- C18H4F4N4S4 (space group P-1): r2SCAN+rVV10 nearest neighbours (C–H) 1.08 Å, nearest neighbours (C–N) 1.30 Å, nearest neighbours (C–F) 1.34 Å, nearest neighbours (C–C) 1.35 Å, nearest neighbours (C–S) 1.74 Å
- rhombohedral ScCsS2 (space group R-3m): r2SCAN+rVV10 nearest neighbours (Sc–S) 2.62 Å, nearest neighbours (Cs–S) 3.41 Å
- orthorhombic Mn3B (space group Cmcm): r2SCAN nearest neighbours (Mn–B) 2.15 Å
- SrPd3Zn9 (space group C2/m): r2SCAN nearest neighbours (Zn–Zn) 2.55 Å, nearest neighbours (Pd–Zn) 2.59 Å, nearest neighbours (Sr–Zn) 3.15 Å
- Cs2PaW3O12 (space group R-3m): r2SCAN nearest neighbours (W–O) 1.92 Å, nearest neighbours (Pa–O) 2.18 Å, nearest neighbours (Cs–O) 3.30 Å
- orthorhombic FeW5Nb6 (space group Immm): r2SCAN nearest neighbours (Nb–Fe) 2.76 Å, nearest neighbours (Nb–W) 2.76 Å
- hexagonal GaFe6Mn (space group P-6m2): r2SCAN nearest neighbours (Fe–Fe) 2.45 Å, nearest neighbours (Fe–Ga) 2.59 Å, nearest neighbours (Mn–Fe) 2.59 Å
- tetragonal V4Cs2O9 (space group P4_2/m): r2SCAN+U nearest neighbours (V–O) 1.63 Å, nearest neighbours (Cs–O) 3.18 Å
- monoclinic YS2H (space group P2_1/m): r2SCAN nearest neighbours (H–S) 1.34 Å, nearest neighbours (Y–S) 2.73 Å
- orthorhombic ZnCu2Ti2 (space group Cmmm): r2SCAN nearest neighbours (Cu–Cu) 2.47 Å, nearest neighbours (Cu–Zn) 2.54 Å, nearest neighbours (Ti–Ti) 2.59 Å
- rhombohedral Ga6Ge5 (space group R-3c): r2SCAN nearest neighbours (Ge–Ge) 2.45 Å, nearest neighbours (Ga–Ge) 2.50 Å
- orthorhombic AlZn2Sr (space group Cmcm): r2SCAN nearest neighbours (Zn–Zn) 2.59 Å, nearest neighbours (Zn–Al) 2.61 Å, nearest neighbours (Sr–Al) 3.33 Å
- monoclinic PuSrNa2O4 (space group P2/m): r2SCAN nearest neighbours (Pu–O) 2.16 Å, nearest neighbours (Sr–O) 2.47 Å, nearest neighbours (Na–O) 2.48 Å
- Re4Si7 (space group Cm): r2SCAN nearest neighbours (Si–Si) 2.36 Å, nearest neighbours (Re–Si) 2.39 Å
- triclinic C10H23N2O2PS2 (space group P-1): r2SCAN+rVV10 nearest neighbours (H–N) 1.01 Å, nearest neighbours (C–H) 1.09 Å, nearest neighbours (C–N) 1.33 Å, nearest neighbours (C–O) 1.47 Å, nearest neighbours (P–O) 1.58 Å, nearest neighbours (C–S) 1.69 Å
- monoclinic calcium tantalum oxynitride (CaTaO2N) (space group P2_1/c): r2SCAN nearest neighbours (Ta–N) 2.02 Å, nearest neighbours (Ta–O) 2.02 Å, nearest neighbours (Ca–O) 2.37 Å
- BiMnO3 (space group C2/c): r2SCAN nearest neighbours (Mn–O) 1.93 Å, nearest neighbours (Bi–O) 2.23 Å
- monoclinic Ca3P14 (space group P2_1/c): r2SCAN nearest neighbours (P–P) 2.15 Å, nearest neighbours (Ca–P) 2.91 Å
- tetragonal Ir3ScLa2Ge4 (space group P-4m2): r2SCAN nearest neighbours (Ir–Ge) 2.48 Å, nearest neighbours (Sc–Ge) 2.69 Å, nearest neighbours (La–Ge) 3.27 Å
- Th2AlH4 (space group I4/mcm): r2SCAN nearest neighbours (H–H) 1.95 Å, nearest neighbours (Th–H) 2.31 Å, nearest neighbours (Al–H) 3.07 Å
- orthorhombic Sr2BaF8 (space group Immm): r2SCAN nearest neighbours (F–F) 1.96 Å, nearest neighbours (Sr–F) 2.49 Å, nearest neighbours (Ba–F) 2.69 Å
- orthorhombic ZrSc4 (space group Cmmm): r2SCAN nearest neighbours (Sc–Sc) 2.94 Å, nearest neighbours (Sc–Zr) 3.05 Å
- tetragonal RhFr4O5 (space group I4): r2SCAN nearest neighbours (Rh–O) 1.83 Å, nearest neighbours (Fr–O) 2.93 Å
- cubic NpFr2Cl6 (space group Fm-3m): r2SCAN+rVV10 nearest neighbours (Np–Cl) 2.61 Å, nearest neighbours (Fr–Cl) 3.75 Å